With r2SCAN+SOC, we obtain for hole transport in RhAsTe (P2_13) (remark: The undoped crystal's own electrons and holes change the coefficient by 10 μV/K or more up to 10¹⁸ per cm³ at 600 K and up to 10¹⁹ at 900 K, and the second set's often at heavier doping and lower temperature too. Those values hang on the gap, and on giving electrons and holes the same relaxation time. r2SCAN usually makes a gap too narrow. HSE06 gives these bands a gap of 0.96 eV) a max. power factor/τ (T = 300 K) of 24 ×10¹⁰ W/(m K² s), a max. power factor/τ (T = 600 K) of 62 ×10¹⁰ W/(m K² s) and a max. power factor/τ (T = 900 K) of 89 ×10¹⁰ W/(m K² s).
With HSE06+SOC, we obtain for n-type conduction in Li2(BF4)F (I4_1/amd) a max. power factor/τ (T = 300 K) of 3.6 ×10¹⁰ W/(m K² s), a max. power factor/τ (T = 600 K) of 9.8 ×10¹⁰ W/(m K² s) and a max. power factor/τ (T = 900 K) of 18 ×10¹⁰ W/(m K² s).